First-principles data

Task: estimate the PBEsol+DMFT at 600 K with a fixed double counting result for Lu<sub>3</sub>Sc<sub>3</sub>V<sub>6</sub>Ge<sub>5</sub>Si (Imm2) (double counting: fixed, bands: pbesol, kelvin: 600).
Answer: percentage of magnetic-ion-derived states at the poorer edge of the DMFT gap E<sub>g</sub>, reported as 0 if E<sub>g</sub> is zero or set by a wide band 0.00 % and electronic heat capacity coefficient by DMFT 88 mJ/(mol K²)

Q: What does r2SCAN give for Sc<sub>2</sub>Ge (Pnma)?
A: The energy above the convex hull is 81 meV per atom, the cohesive energy (E<sub>coh</sub>) is 4.71 eV atom⁻¹, the DOS at the Fermi level is 0.42 per eV per atom, the γ<sub>band</sub> is 3.00 mJ/(mol K²) and the theoretical density is 4.46 g/cc.

Task: estimate the r²SCAN+rVV10 result for AuTlSb (Pna2<sub>1</sub>).
Answer: energy above the convex hull 0.0 meV per atom, cohesive energy (E<sub>coh</sub>) 3.08 eV atom⁻¹, DOS at the Fermi level 0.18 per eV per atom, γ<sub>band</sub> 1.26 mJ/(mol K²), theoretical density 11.06 g/cc and ΔH<sub>f</sub> (incl. SOC) -0.087 eV atom⁻¹

Q: What does r2SCAN give for SrNiGaGe2 (I-4m2)?
A: The energy above the convex hull is 95 meV per atom, the cohesive energy (E<sub>coh</sub>) is 3.83 eV atom⁻¹, the DOS at the Fermi level is 0.31 per eV per atom, the γ<sub>band</sub> is 3.65 mJ/(mol K²) and the theoretical density is 6.37 g/cc.

Q: What does r²SCAN+rVV10, harmonic, at constant volume give for Ag<sub>2</sub>HgGeS<sub>4</sub> (Pc)?
A: The lattice specific heat at 298 K in the harmonic approximation (r2SCAN) is 184.0 J/(mol K).

Q: What does r2SCAN give for Sr2Ag2Zn15 (R-3m)?
A: The energy above the convex hull is 35 meV per atom, the cohesive energy (E<sub>coh</sub>) is 1.84 eV atom⁻¹, the DOS at the Fermi level is 0.32 per eV per atom, the γ<sub>band</sub> is 14.4 mJ/(mol K²) and the theoretical density is 7.11 g/cc.

Task: estimate the r2SCAN result for CaNiGa (P4/nmm).
Answer: energy above the convex hull 26 meV per atom, cohesive energy (E<sub>coh</sub>) 3.64 eV atom⁻¹, DOS at the Fermi level 0.72 per eV per atom, γ<sub>band</sub> 5.10 mJ/(mol K²) and theoretical density 4.70 g/cc

Task: estimate the PBEsol+DMFT result for V<sub>4</sub>ZrS<sub>10</sub> (P-3m1) (-3% biaxial strain in the (0001) plane).
Answer: electronic specific-heat coefficient γ 42.90 mJ/(mol K²)

Q: What does PBEsol+DMFT give for CrRu<sub>2</sub> (Pnma)?
A: The electronic specific-heat coefficient γ is 4.584 mJ/(mol K²).

Q: What does r2SCAN give for La<sub>4</sub>Au<sub>5</sub>Zn<sub>3</sub> (Pm)?
A: The energy above the convex hull is 7 meV per atom, the cohesive energy (E<sub>coh</sub>) is 3.88 eV atom⁻¹, the DOS at the Fermi level is 0.63 per eV per atom, the γ<sub>band</sub> is 17.9 mJ/(mol K²), the theoretical density is 10.36 g/cc and the ΔH<sub>f</sub> (incl. SOC) is -0.797 eV atom⁻¹.

Task: estimate the PBEsol+DMFT result for Nb<sub>2</sub>SnSe<sub>6</sub> (P-3m1).
Answer: electronic specific-heat coefficient γ 16.182 mJ/(mol K²)

Task: estimate the PBEsol+DMFT result for TaFe<sub>2</sub>Pt (P4/mmm).
Answer: electronic specific-heat coefficient γ 28.552 mJ/(mol K²)

Task: estimate the r2SCAN result for Mn<sub>12</sub>P<sub>5</sub> (I4/m).
Answer: energy above the convex hull 56 meV per atom, cohesive energy (E<sub>coh</sub>) 3.71 eV atom⁻¹, DOS at the Fermi level 0.39 per eV per atom, γ<sub>band</sub> 15.6 mJ/(mol K²) and theoretical density 6.46 g/cc

Q: What does PBEsol+DMFT give for Ni<sub>3</sub>GaTe<sub>2</sub> (P6<sub>3</sub>/mmc)?
A: The electronic specific-heat coefficient γ is 10.866 mJ/(mol K²).

Q: What does r²SCAN+rVV10 give for Sb<sub>17</sub>S<sub>27</sub> (P1)?
A: The energy above the convex hull is 71 meV per atom, the cohesive energy (E<sub>coh</sub>) is 3.20 eV atom⁻¹, the DOS at the Fermi level is 0.22 per eV per atom, the γ<sub>band</sub> is 23.3 mJ/(mol K²), the theoretical density is 4.48 g/cc and the ΔH<sub>f</sub> (incl. SOC) is -0.227 eV atom⁻¹.

Task: estimate the r2SCAN result for ordered PdIn<sub>0.5</sub>Al<sub>0.5</sub> (P2<sub>1</sub>).
Answer: energy above the convex hull 55 meV per atom, cohesive energy (E<sub>coh</sub>) 4.24 eV atom⁻¹, DOS at the Fermi level 0.29 per eV per atom, γ<sub>band</sub> 1.38 mJ/(mol K²) and theoretical density 9.09 g/cc

Q: What does PBEsol+DMFT give for YRh<sub>2</sub>As<sub>2</sub> (P4/nmm)?
A: The electronic specific-heat coefficient γ is 7.765 mJ/(mol K²).

Q: What does r2SCAN give for BaY<sub>2</sub>Si<sub>2</sub>O<sub>7</sub>F<sub>2</sub> (P-1)?
A: The molar heat capacity at constant volume at 50 K is 41 J/(mol K), the molar heat capacity at constant volume at 100 K is 111 J/(mol K), the molar heat capacity at constant volume at 200 K is 204 J/(mol K), the molar heat capacity at constant volume at 298 K is 255 J/(mol K), the molar heat capacity at constant volume at 600 K is 315 J/(mol K) and the molar heat capacity at constant volume at 1000 K is 336 J/(mol K).

Task: estimate the PBEsol result for Zr<sub>2</sub>C (R-3m).
Answer: minimum optical phonon frequency ω<sub>min</sub> at the Γ point (imaginary modes negative) 188.4 cm^-1, mean linear expansion coefficient α at room temperature 4.909 ×10⁻⁶ K⁻¹, heat-capacity-weighted average of the mode Grüneisen parameters at room temperature 0.898, C<sub>p</sub>(300 K) 62.52 J/(mol K) and entropy (298.15 K) 68.43 J/(mol K)

Q: What does PBEsol+DMFT give for CuCo6Pd (Amm2)?
A: The electronic specific-heat coefficient γ is 209.84 mJ/(mol K²).

Q: What does PBEsol+DMFT give for CaLaNi<sub>4</sub>As<sub>4</sub> (P4/mmm)?
A: The electronic specific-heat coefficient γ is 12.63 mJ/(mol K²).

Q: What does PBEsol give for InAl3As4 (Pm)?
A: The minimum optical phonon frequency ω<sub>min</sub> at the Γ point (imaginary modes negative) is 44.45 cm^-1, the mean linear expansion coefficient α at room temperature is 4.292 ×10⁻⁶ K⁻¹, the heat-capacity-weighted average of the mode Grüneisen parameters at room temperature is 0.561, the C<sub>p</sub>(300 K) is 180.88 J/(mol K) and the entropy (298.15 K) is 243.04 J/(mol K).

Task: estimate the r²SCAN+rVV10, harmonic result for Sc2OSe2 (C2/m).
Answer: r2SCAN first phonon gap ω<sub>top</sub>/ω<sub>bottom</sub> (no gap = 1) 1.06, zero-point energy (r2SCAN) 43.0 meV per atom and vibrational entropy S<sub>vib</sub> at 298 K (r2SCAN) 136.0 J/(mol K)

Q: What does r2SCAN give for La<sub>5</sub>Pt<sub>4</sub>Au (Immm)?
A: The energy above the convex hull is 31 meV per atom, the cohesive energy (E<sub>coh</sub>) is 5.75 eV atom⁻¹, the DOS at the Fermi level is 0.49 per eV per atom, the γ<sub>band</sub> is 11.5 mJ/(mol K²), the theoretical density is 10.04 g/cc and the ΔH<sub>f</sub> (incl. SOC) is -1.125 eV atom⁻¹.